First-principles data

Formula & Symmetry & System & Method & Remark & Result \\
\hline
β-AlGaO3/β-Ga2O3 on β-Ga2O3(−201) & - & - & a dielectric-dependent hybrid with spin–orbit coupling & - & band offset CBM(β-Ga2O3) − CBM(β-AlGaO3) -0.850 eV; calculated band gap of β-AlGaO3 6.05 eV; calculated band gap of β-Ga2O3 5.05 eV \\
Co8Ge & I4/mmm & - & r2SCAN & - & largest atom-resolved magnetic moment 1.89 μB; saturation magnetization 1.65 T; Fermi-level spin polarization magnitude 57 %; energy of the lowest non-ferromagnetic order relative to the ferromagnetic state 221 meV per magnetic atom \\
RbNaSe3 & Cmc2_1 & - & r2SCAN+rVV10 & - & mean Rb Bader volume 28.1 Å3; mean Na Bader volume 10.4 Å3; mean Se Bader volume 35.9 Å3 \\
InSiTe & R-3m & - & HSE06 with spin–orbit coupling & - & intrinsic carrier conc. (T = 600 K) 9.7e+15 cm⁻³; intrinsic carrier conc. (T = 900 K) 2.9e+17 cm⁻³ \\
InTe (indium monotelluride) & R-3m & Br dopant on a Te site & HSE06 & further charges may be stable & transition level ε(+/-) measured from the VBM 0.87 eV; transition level ε(+/-) measured down from the CBM 0.09 eV \\
Sr2ZrGeO6 & Fm-3m & n-type carriers & r2SCAN with spin–orbit coupling & - & maximum PF/τ at room temperature 12 ×10¹⁰ W/(m K² s); maximum PF/τ at 600 K 36 ×10¹⁰ W/(m K² s); maximum PF/τ at 900 K 61 ×10¹⁰ W/(m K² s) \\
K2TaF7 & Pnma & - & r2SCAN & - & calculated smallest direct band-gap energy Eg,dir 6.33 eV; calculated band gap in the presence of spin-orbit coupling 6.28 eV \\
Sr2Mg6Au3 & P-62m & - & r2SCAN & - & DOS at the Fermi level (SOC included) 0.48 per eV per atom \\
FeSc3O6 & P-6m2 & - & r2SCAN+U & - & net magnetic moment μ 0.0 μB/atom \\
ordered Mg0.5Cd0.25Zn0.25Se & P-4m2 & biaxially strained by -2% in the (110) plane & MACE-MPA-0 (machine-learned potential) & - & volume per atom 27 Å³ per atom \\
MgSO4 & Cmcm & at 600 K & r2SCAN & - & frequency below which phonons contribute 50% of κL 120 1/cm; frequency below which phonons contribute 90% of κL 277 1/cm \\
Sc4CuC2Bi & P-6m2 & - & r2SCAN & - & local magnetic moment on Cu 0.06 μB \\
VO(SeO3) & P21/c & at 300 K & r2SCAN+U & - & κ_lat 3.6 W/(m K); isotope-pure lattice thermal conductivity (LTC) 3.6 W/(m K); κL at 100 nm grain size 2.7 W/(m K); phonon thermal diffusivity 1.5 mm²/s; ρc_v 2.35 MJ/(m³ K); specific-heat-weighted anharmonic phonon linewidth in percent of frequency 2.3 \\
RbGdS2 & R-3m & - & r2SCAN+rVV10 & - & Rb c-axis RMS displacement at 298 K 0.108 angstrom; Rb RMS displacement ⊥ c at 298 K 0.127 angstrom; Gd c-axis RMS displacement at 298 K 0.094 angstrom; Gd RMS displacement ⊥ c at 298 K 0.078 angstrom; S c-axis RMS displacement at 298 K 0.094 angstrom; S RMS displacement ⊥ c at 298 K 0.089 angstrom \\
Sc2PdGe3 & Cm & - & r2SCAN & - & absorption cross section per unit volume of a small sphere in water from 400 to 700 nm 13 μm²/μm³; absorption cross section per unit volume of a small sphere in water from 700 to 1350 nm 4.9 μm²/μm³ \\
Rb3Ru2O6 & R3 & - & r2SCAN & - & rubidium 4p occupation number per atom 5.9; rubidium 4p band centre (filled states only, valence band top at zero) -10.84 eV; ruthenium 4d occupation number per atom 5.8; ruthenium 4d band centre (filled states only, valence band top at zero) -3.98 eV; oxygen 2p occupation number per atom 4.9; oxygen 2p band centre (filled states only, valence band top at zero) -3.59 eV \\